DFT results

| crystal | symmetry | theory | computed energy gap [eV] |
|---|---|---|---|
| Ba2GeO6Po | Fm-3m | HSE06 | 2.61 |